scandium orthovanadate (P2/c), conduction electrons; HSE06+SOC; Seebeck coefficient at 600 K (doping 1e+18 per cm³) -790 μV/K; Seebeck coefficient at 600 K (doping 1e+19 per cm³) -592 μV/K; Seebeck coefficient at 600 K (doping 1e+20 per cm³) -394 μV/K; Seebeck coefficient at 600 K (doping 1e+21 per cm³) -202 μV/K